{"compound": "GaCs₄Cl₅", "space_group": "No. 79", "method": "HSE06", "computed direct band gap [eV]": 4.84, "computed band gap including spin-orbit coupling [eV]": 4.79}
{"compound": "Ga₂Fe₆B", "space_group": "No. 225", "system": "(111) slab", "method": "r2SCAN", "workfunction [eV]": 4.68}
{"compound": "AgBC4N4", "space_group": "P-43m", "method": "PBEsol", "median photon energy of the optical transitions [eV]": 7.561}
{"compound": "orthorhombic Cu₃Ge", "system": "(021) slab", "method": "PBEsol", "surface energy [J/m^2]": 1.17}
{"compound": "BaMn2As2", "space_group": "I4/mmm", "method": "r2SCAN", "phonon MFP at 50% of cumulative κ_L at 300 K from the Boltzmann transport equation with r2SCAN [nm]": 17.7, "fractional four-phonon contribution to the inverse lifetime of heat-carrying phonons at 300 K from Boltzmann transport theory at the r2SCAN level [%]": 14.0}
{"compound": "P6/mmm TaB2(10-11) on I4/mmm Ba3In2O6(001)", "method": "r²SCAN+rVV10", "closest atomic contact across the interface [Å]": 1.47, "interface dipole Δ [eV]": 1.99}
{"compound": "SrRhPdGa2", "space_group": "P4/nmm", "method": "r2SCAN", "bare conduction-electron plasma energy E_p [eV]": 4.59, "lowest of the three principal unscreened plasma energies [eV]": 3.27, "lowest volume plasmon energy E_p [eV]": 12.00, "plasmonic quality factor −ε_1/ε_2 at 633 nm": 0.68, "solar absorptivity of the opaque material [%]": 33, "visible light transmittance of a 10 nm film [%]": 35}
{"compound": "GaCd₂AgTe₄", "space_group": "No. 121", "method": "r²SCAN + SOC", "remark": "The undoped crystal's own electrons and holes change the coefficient by 10 μV/K or more up to 10¹⁸ per cm³ at 900 K, and the second set's often at heavier doping and lower temperature too. Those values hang on the gap, and on giving electrons and holes the same relaxation time. r2SCAN usually makes a gap too narrow. HSE06 gives these bands a gap of 1.18 eV", "σ_aa/τ at zero doping and T = 600 K [×10¹⁸ per Ω m s]": 0.0013, "σ_aa/τ at zero doping and T = 900 K [×10¹⁸ per Ω m s]": 0.032, "intrinsic c-axis conductivity normalised by the relaxation time τ at 600 K [×10¹⁸ per Ω m s]": 0.0014, "intrinsic c-axis conductivity normalised by the relaxation time τ at 900 K [×10¹⁸ per Ω m s]": 0.032}
{"compound": "YCoC₆N₆", "space_group": "No. 194", "method": "r2SCAN", "effective hole mass parallel to the ab plane [m_0]": 9.5, "m_h* (∥ c) [m_0]": 2.2}
{"compound": "SnSc₂P", "space_group": "No. 63", "method": "r2SCAN", "CIE L*": 73, "redness (a*)": -2, "CIE 1976 b* coordinate": 3, "chroma (C*_ab)": 3}
{"compound": "RuV₂", "space_group": "No. 12", "method": "PBEsol", "average DOS within approximately ±0.4 eV of the Fermi level [states/eV per atom]": 0.802}
{"compound": "UCoTlS₃", "space_group": "No. 63", "method": "r2SCAN", "centroid of the Tl-projected phonon DOS [cm-1]": 34, "centroid of the Co-projected phonon DOS [cm-1]": 158, "centroid of the U-projected phonon DOS [cm-1]": 100, "centroid of the S-projected phonon DOS [cm-1]": 227}
{"compound": "columbite-type V₂MgO₆", "system": "(010) slab, outermost layer 2 O, subsurface 2 O, 2 O and MgV₂, from the bulk band edges", "method": "HSE06", "surface EA [eV]": 5.64}
{"compound": "CoYSm", "space_group": "No. 71", "method": "PBEsol", "remark": "doubtful", "enthalpy of formation [eV per atom]": -0.03}
{"compound": "Ru₂KRbS₄", "space_group": "No. 5", "method": "r²SCAN+rVV10", "number of 3p electrons per sulfur atom in filled states": 4.6, "occupied S 3p band centre relative to the VBM [eV]": -3.96}
{"compound": "UAg₂Cs₂S₄", "space_group": "No. 12", "method": "r²SCAN+rVV10", "m_e* (DOS) [m_0]": 3.5, "N_c at 300 K [per cm³]": 1.7e+20, "separation between the lowest conduction band and the next one of the same spin [eV]": 0.10, "energy offset to the CBM of the other spin channel [eV]": 0.77, "hole effective mass m_h* [m_0]": 2.6, "DOS effective mass m*_DOS (holes) [m_0]": 2.8}
{"compound": "Au₇W", "space_group": "No. 225", "method": "LDA", "remark": "doubtful: it includes the strain energy of another functional's geometry", "enthalpy of formation [eV per atom]": 0.37}
{"compound": "Zn₃AuCd₂", "space_group": "No. 166", "system": "-1% equibiaxial strain in (0001)", "method": "BEEF-vdW", "computed energy gap [eV]": 0.00}
{"compound": "La₃BaSe₄", "space_group": "No. 194", "method": "r²SCAN+rVV10", "CIE L*": 46, "redness (a*)": -7, "CIE 1976 b* coordinate": 11, "chroma (C*_ab)": 13}
{"compound": "MgCa₆Sr₃", "space_group": "No. 11", "method": "r2SCAN", "plasma energy [eV]": 2.69, "root-mean-square Fermi velocity [×10⁵ m/s]": 3.19, "bulk resistivity × electron mean free path [×10⁻¹⁶ Ω m²]": 23.3, "minimum plasma frequency [eV]": 2.49, "maximum Drude plasma frequency [eV]": 2.82, "figure of merit ρλ along the optimal transport axis [×10⁻¹⁶ Ω m²]": 21.1}
{"compound": "Rh₆Y₃Si₅", "space_group": "No. 59", "method": "r2SCAN", "number of 4d electrons per yttrium atom in filled states": 2.1, "E_F-referenced center of mass of the occupied Y 4d partial DOS [eV]": -2.83, "number of 4d electrons per rhodium atom in filled states": 8.4, "E_F-referenced center of mass of the occupied Rh 4d partial DOS [eV]": -3.18, "number of 3p electrons per silicon atom in filled states": 2.8, "E_F-referenced center of mass of the occupied Si 3p partial DOS [eV]": -3.68}
{"compound": "CoSi₂(110) [Fm3̄m] grown on GdAlO₃(001) [Pnma]", "method": "r²SCAN+rVV10", "closest atomic contact across the interface [Å]": 1.75, "interface dipole Δ [eV]": 1.72}
{"compound": "IrPSe", "space_group": "No. 29", "method": "r2SCAN", "average energy of the polar longitudinal-optic modes [meV]": 44}
{"compound": "Au₃Rb₂KCs₃Cl₃", "space_group": "No. 8", "method": "PBEsol", "lowest optical phonon frequency at Γ (imaginary shown as negative) [cm-1]": 28.00, "average electronic part of the relative permittivity": 3.190, "orientationally averaged refractive index in the long-wavelength limit": 1.786}